First-principles data

Within r2SCAN meta-GGA, CsTa9W4GaBi4 (space group P2/m) is found to have a unit cell volume (Z = 2) of 886.5 Å³. Al4NiSc2Ge2 (space group I4/mmm) was studied in r2SCAN meta-GGA, where its unit cell volume equals 303.3 Å³ and its number of atoms in the cell equals 18. Pt2U (space group Cmcm) was studied in DFT (PBE), where its unit cell volume (12 atoms) equals 233.9 Å³ and its volume per atom equals 19.49 Å³. Within r2SCAN+rVV10, VZrSbO7 (space group Cc) is found to have a unit cell volume of 538.8 Å³, a number of atoms in the cell of 40 and a volume per atom of 13.47 Å³. BiCs6SbTe6 (space group R3m) was studied in DFT-LDA, where its unit cell volume (hexagonal axes) equals 1795 Å³ and its number of formula units Z equals 3. CuCl2 (space group Fm-3m) was studied in DFT-LDA, where its unit cell volume equals 214.4 Å³ and its number of formula units Z equals 4. Within DFT (PBE), 211 MAX phase AlV2C is found to have a unit cell volume (Z = 2) of 96.79 Å³ and a volume per atom of 12.10 Å³. Within r2SCAN meta-GGA, Al2Ga2ScLa (space group P-3m1) is found to have a unit cell volume (6 atoms) of 123.8 Å³.